formula; space group; theory; result
W2PtS6 (tungsten platinum sulfide); P3m1, no. 156; PBE+D3(BJ); volume of the unit cell (9 atoms) 160.3 Å³
intermetallic Mg3PtAg2; P4/mmm, no. 123; PBEsol; cell volume (Z = 1) 101.3 Å³
aluminum phosphide (AlP); R-3m, no. 166; RPBE+D3; volume of the unit cell (hexagonal axes, 12 atoms) 254.3 Å³
intermetallic PtAu3In2; C2/m, no. 12; r²SCAN; "volume of the unit cell 462.0 Å³; number of formula units Z 4; volume per atom 19.25 Å³"
Ti3CuAg2Al9; R3; MACE-MPA-0 (machine-learned potential); cell volume V (hexagonal axes, Z = 3) 792.4 Å³
PtPd3Ni2Si3; Amm2; MACE-MPA-0 (machine-learned potential); unit cell volume (18 atoms) 241.3 Å³
ZnGaON; Pca21; r²SCAN+rVV10; "cell volume V 184.2 Å³; number of formula units Z 4"
Hf3N4; C2/m; r²SCAN; "unit cell volume 183.8 Å³; number of atoms in the cell 14"
Y8As3PTe3; R-3m, no. 166; r²SCAN+rVV10; "volume of the unit cell (hexagonal axes) 1238 Å³; number of atoms in the cell 45"
CoGe2; Cmce; PET-MAD-S 1.6 (machine-learned potential); unit cell volume (Z = 8) 336.8 Å³
intermetallic Sr2MgGa7; C222, no. 21; PBEsol; "unit cell volume 420.1 Å³; number of atoms in the cell 20"
KBa2VS5 (potassium barium vanadium sulfide); I4/mcm, no. 140; PBE; "volume of the conventional unit cell 1018 Å³; number of atoms in the cell 36"
Bi2Ge2As2Se3; P-3m1, no. 164; r²SCAN+D4; "volume of the unit cell (Z = 1) 241.4 Å³; volume per atom 26.82 Å³"
ordered Ta1.5Nb0.5Ni; F222, no. 22; r²SCAN; "cell volume V 743.5 Å³; number of atoms in the cell 48"
BeLiAgGeS4; I-4; r²SCAN; "volume of the unit cell 303.8 Å³; number of atoms in the cell 16; volume per atom 18.99 Å³"
GdMg6; R-3m; PBE; "unit-cell volume (hexagonal axes) 513.7 Å³; number of atoms in the cell 21"
intermetallic AuAl; Cmmm, no. 65; PBEsol; cell volume (Z = 2) 65.85 Å³
intermetallic Ta6FeBi2; P-62m, no. 189; HSE06; "unit cell volume 166.9 Å³; number of atoms in the cell 9; volume per atom 18.55 Å³"
BaAl2SnO6 (barium aluminum tin oxide); P4/mmm, no. 123; rSCAN; "cell volume 105.8 Å³; number of formula units Z 1; volume per atom 10.58 Å³"
SiSn; Cm, no. 8; PBEsol; "unit cell volume 318.9 Å³; number of formula units Z 6"
niobium digermanide (NbGe2); I4/mmm, no. 139; HISS+SOC; volume of the conventional unit cell (Z = 2) 95.21 Å³
beta-gallium selenide; -; BLYP+D3; "unit-cell volume 210.4 Å³; number of formula units Z 4"
Cs2SrSiSe4; P21/c; r²SCAN; "unit-cell volume 1085 Å³; number of atoms in the cell 32"
Cs5C6; C2221; r²SCAN+rVV10; "unit cell volume (Z = 4) 1925 Å³; volume per atom 43.76 Å³"